First-principles data

SnGeSeTe (space group R3m) by rVV10 → volume of the conventional unit cell (hexagonal axes, 24 atoms) 700.7 Å³, volume per atom 29.20 Å³
CoAg (space group P63/mmc) by EAM (force field) → volume of the conventional unit cell 57.19 Å³, number of atoms in the cell 4
PtSnTe (space group Pca2_1) by DFT-r2SCAN → volume of the conventional unit cell (Z = 4) 280.3 Å³
gamma-PbGe4O9 by r2SCAN+rVV10 → volume of the conventional unit cell 353.0 Å³, number of atoms in the cell 28
ThCr2Si2-type GdIr2Si2 by DFT-HSE06 → volume of the conventional unit cell 164.6 Å³, number of atoms in the cell 10, volume per atom 16.46 Å³
ordered Ga0.875Al0.125 (space group Fm-3m) by LAK → volume of the conventional unit cell 577.6 Å³, number of atoms in the cell 32
CaCu6Ge2 (space group P4/mmm) by DFT-HSE06 → volume of the conventional unit cell 136.8 Å³, number of atoms in the cell 9
WNi4 (space group I4/m) by PET-OMat-S (machine-learned potential) → volume of the conventional unit cell 116.7 Å³, number of atoms in the cell 10